First-principles data

| Crystal | Space group | Case | Theory | Result |
|---|---|---|---|---|
| ordered CdS0.2Se0.6Te0.2 | R3m, no. 160 | pressure: 2 GPa | Stillinger-Weber (force field) | frequency of the lowest Γ-point optical mode (negative values denote imaginary frequencies) 38.53 1/cm |
| Ti4N | Cmmm, no. 65 | - | MACE-MPA-0 (machine-learned potential) | frequency of the lowest Γ-point optical mode (negative values denote imaginary frequencies) 72.39 1/cm |
| NbIrCuAl | F-43m, no. 216 | - | DFT-PBEsol | frequency of the lowest Γ-point optical mode (negative values denote imaginary frequencies) 99.45 1/cm |
| SrCdAsI | R-3m, no. 166 | under biaxial strain of -2% in the (0001) plane | rVV10 | frequency of the lowest Γ-point optical mode (negative values denote imaginary frequencies) 27.29 1/cm |
| TiSe3 | Cmcm, no. 63 | keeping the TiS3 lattice | r²SCAN+D3(BJ) | frequency of the lowest Γ-point optical mode (negative values denote imaginary frequencies) 53.72 1/cm |
| Ca2PbSb2 | Immm, no. 71 | - | BEEF-vdW | frequency of the lowest Γ-point optical mode (negative values denote imaginary frequencies) 51.40 1/cm |
| AgLiTe | Pnma, no. 62 | - | DFT-PBEsol | frequency of the lowest Γ-point optical mode (negative values denote imaginary frequencies) -49.47 1/cm |
| La6UO12 | R-3 | +1% biaxial strain in the (0001) plane | DFT-r2SCAN | frequency of the lowest Γ-point optical mode (negative values denote imaginary frequencies) 86.64 1/cm; average high-frequency dielectric constant 4.284; polarization-averaged long-wavelength refractive index 2.070; refractive index difference ne − no -0.049 |
| KAsF6 | R-3, no. 148 | +3% strain applied along the [0001] axis | DFT-r2SCAN | frequency of the lowest Γ-point optical mode (negative values denote imaginary frequencies) 67.54 1/cm; average high-frequency dielectric constant 1.948; polarization-averaged long-wavelength refractive index 1.396; refractive index difference ne − no 0.008 |
| V5Mo2 | R-3m, no. 166 | - | DFT-r2SCAN | frequency of the lowest Γ-point optical mode (negative values denote imaginary frequencies) 169.7 1/cm |
| ferruccite (NaBF4) | Cmcm | - | DFT-PBEsol | frequency of the lowest Γ-point optical mode (negative values denote imaginary frequencies) 41.89 1/cm |
| ordered AuBr0.5I0.5 | P-42_1m, no. 113 | -0.5% strain applied along the [110] axis | PET-MAD-S 1.6+D3(BJ) (machine-learned potential) | frequency of the lowest Γ-point optical mode (negative values denote imaginary frequencies) 21.09 1/cm |
| TiCl2 | R3m, no. 160 | - | PET-OMat-S+D3(BJ) (machine-learned potential) | frequency of the lowest Γ-point optical mode (negative values denote imaginary frequencies) 196.1 1/cm |
| BaSrCa2Li | P4/mmm, no. 123 | - | DFT-PBEsol | frequency of the lowest Γ-point optical mode (negative values denote imaginary frequencies) 13.16 1/cm |
| HfV3P2 | I4mm, no. 107 | biaxially strained by +1.5% in the (110) plane, cell otherwise fixed | PET-OMAD-S (machine-learned potential) | frequency of the lowest Γ-point optical mode (negative values denote imaginary frequencies) 118.3 1/cm |
| Ta2NbSi2 | P4/mbm, no. 127 | - | DFT-PBEsol | frequency of the lowest Γ-point optical mode (negative values denote imaginary frequencies) 66.61 1/cm |